First-principles data

formula, space group, method, mixing enthalpy with respect to I4/mmm Fe3Ni4Ga and I4/mmm Fe3Ni4Al [meV atom⁻¹], ν_VRH, polycrystalline longitudinal sound velocity [km s⁻¹], transverse acoustic velocity vT in polycrystalline form [km s⁻¹], θD^el [K]
orthorhombic GaAlNi8Fe6, "Cmmm, #65", GGA-PBEsol, 0.658, 0.303, 6.140, 3.266, 488.9